DFT results

* orthorhombic La3Pd4As4 [Immm]: r2SCAN meta-GGA formation energy from the elements -1.19 eV/atom
* BaMgPF [P4/nmm]: r2SCAN meta-GGA calculated band-gap energy 2.14 eV
* roterbärite (BiCuPdSe3), H interstitial (H(i)), in the growth that favours it most: r²SCAN with HSE06 band edges (remark: further charges may be stable) formation energy (charge +1, Fermi level at VBM) 0.74 eV, formation energy (charge -1, Fermi level at VBM) 2.60 eV
* junction between PbZrO3 and SrHf0.5Ge0.5O3 grown on PrScO3(001): a dielectric-dependent hybrid+SOC valence band offset ΔE_v (positive if lower in SrHf0.5Ge0.5O3) 1.186 eV, calculated band gap of PbZrO3 3.365 eV, calculated band gap of SrHf0.5Ge0.5O3 6.734 eV
* film of crystalline VN on Al2O3, interfacial oxygen 7 nm⁻²: r²SCAN with HSE06 band edges (remark: a learned potential made the glass; doubtful) Schottky barrier height for holes 2.228 eV
* orthorhombic Ta3Pd [Cmmm]: r2SCAN meta-GGA bulk modulus K 208 GPa
* trigonal Ni2IrSb6 [P-31m]: r2SCAN meta-GGA average Bader volume of Ni 13.8 Å³, average Bader volume of Ir 23.0 Å³, average Bader volume of Sb 23.9 Å³
* tetragonal La5PSe4 [I4/mmm]: r²SCAN+rVV10 elastic shear modulus 39.0 GPa, tensile modulus 99.9 GPa, lateral contraction ratio ν 0.28, volumetric mass density 6.18 g cm⁻³, bulk modulus 76.5 GPa, universal anisotropy index A^U 2.3
* monoclinic Rb3Y2ScS6 [C2/m]: r²SCAN+rVV10 average Bader volume of Rb 26.7 Å³, average Bader volume of Y 14.5 Å³, average Bader volume of Sc 10.5 Å³, average Bader volume of S 32.0 Å³
* rhombohedral ordered Sr0.5Ca0.5Se [R-3m]: r²SCAN+rVV10 main component V_zz of the EFG tensor at Sr -0.74 ×10²¹ V/m², (V_xx − V_yy)/V_zz at the Sr site 0.00, magnitude of e²qQ/h at the Sr site 5.42 MHz, highest zero-field quadrupole resonance frequency of the Sr nuclei 0.904 MHz, main component V_zz of the EFG tensor at Ca 0.27 ×10²¹ V/m², (V_xx − V_yy)/V_zz at the Ca site 0.00
* tetragonal neodymium vanadate (NdVO4) [I4_1/amd], temperature: 300: Boltzmann equation in PET-OMat, on a structure that the potential relaxed and DFT didn't average κ_L at room temperature (MLIP, BTE) 7.12 W m-1 K-1, κ_ph at room temperature along the most thermally conductive direction, from the BTE using a machine learning potential (MLP) 9.67 W m-1 K-1, smallest eigenvalue of κ_lat (ML potential, phonon BTE, T = 300 K) 5.84 W m-1 K-1, highest-to-lowest directional ratio of lattice thermal conductivity κ_l at room temperature obtained by solving the BTE with a machine learning potential (MLP) 1.66, orientation-averaged phonon thermal conductivity at room temperature excluding phonon-isotope scattering (BTE with MLIP force constants) 7.17 W m-1 K-1, mode-averaged relative phonon linewidth ⟨Γ/ω⟩ (MLFF + BTE, 300 K) 2.10 %
* β-tellurium dioxide, O-site vacancy (VO), site 8c at 0.21 0.08 0.67: r²SCAN+rVV10 with HSE06 band edges (remark: further charges may be stable) (2+/0) charge transition level above the VBM 1.53 eV, (2+/0) charge transition level below the CBM 1.76 eV
* MgPb2SnSe3S [Pm]: r2SCAN meta-GGA volume 26.4 A^3/atom
* orthorhombic CH3GeNO [Pnma]: HSE06+D3 calculated minimum direct band gap 6.567 eV
* monoclinic Ag2Au5 [C2/c]: r2SCAN meta-GGA bandgap calculated with spin–orbit coupling (SOC) 0.00 eV
* cubic spinel zinc germanate, temperature: 300: Boltzmann equation in r²SCAN lattice thermal conductivity (κ_xx + κ_yy + κ_zz)/3 at room temperature (r2SCAN, BTE) 11.00 W m-1 K-1, smallest principal value of the lattice thermal conductivity tensor at room temperature calculated with the r²SCAN functional 11.0 W m-1 K-1, max/min LTC anisotropy at room temperature (DFT-r2SCAN + BTE) 1.00, mean phonon Γ/ω at room temperature (r2SCAN BTE) 2.53 %, proportion of κ_L due to wave-like phonon tunnelling at room temperature (Boltzmann equation, r2SCAN) 4.97 %